First-principles data

When zirconium titanium nitride (ZrTi2N3) [C2/c, No. 15] is calculated with MACE-MPA-0 (machine-learned potential), the unit cell volume (24 atoms) is 253.6 Å³.
When calcium bismuth iodide (CaBiI) [C2/m, No. 12] is calculated with r2SCAN+rVV10, the cell volume V (12 atoms) is 459.8 Å³.
When cesium tungstate [P-3m1, No. 164] is calculated with r²SCAN, the volume of the conventional unit cell is 335.7 Å³ and the number of formula units Z is 2.
We ran r²SCAN on ordered Sr0.5Ca0.5SbO2Cl [Amm2, No. 38] and found that its cell volume is 362.0 Å³ and its number of atoms in the cell is 20.
We ran r²SCAN on scandium vanadium boride (Sc3VB8) [P6/mmm, No. 191] and found that its unit cell volume (Z = 1) is 112.8 Å³.
When SrTlIn2 intermetallic [P4/mmm, No. 123] is calculated with r2SCAN+rVV10, the cell volume (4 atoms) is 112.7 Å³.
We ran PBE+U on cobalt gallium aluminum oxide (Co4GaAlO7) [P63/mmc, No. 194] and found that its cell volume V is 295.6 Å³, its number of atoms in the cell is 26 and its volume per atom is 11.37 Å³.
We ran BEEF-vdW on TiBrCl2 [P1] and found that its volume of the unit cell (8 atoms) is 216.1 Å³.
We ran PBE+U on europium silver boride (Eu3Ag8B6) [Fmmm, No. 69] and found that its cell volume (68 atoms) is 1112 Å³.
We ran r²SCAN on titanium tungsten gallium carbide (Ti4W2Ga3C3) [C2/c, No. 15] and found that its cell volume V (Z = 4) is 637.4 Å³ and its volume per atom is 13.28 Å³.
When Ag5Zn6Al intermetallic [Immm, No. 71] is calculated with r²SCAN, the unit cell volume (Z = 2) is 370.8 Å³.
We ran HSE06+D3(BJ) on Ba2AsPS6 [R3, No. 146] and found that its volume of the conventional unit cell (hexagonal axes) is 746.0 Å³ and its number of formula units Z is 3.
When LaIrGe2 [Cmcm] is calculated with HSE, the volume of the conventional unit cell (Z = 4) is 331.5 Å³.
When Si2GeSn [Pmm2, No. 25] is calculated with PET-OMAD-S (machine-learned potential), the unit cell volume is 95.49 Å³, the number of formula units Z is 1 and the volume per atom is 23.87 Å³.
We ran r2SCAN+rVV10 on lanthanum yttrium antimonide (LaYSb) [I4/mmm, No. 139] and found that its unit cell volume (12 atoms) is 373.7 Å³.
We ran rev-vdW-DF2 on aluminum monosulfide [P63/mmc, No. 194] and found that its unit-cell volume is 174.4 Å³, its number of atoms in the cell is 8 and its volume per atom is 21.80 Å³.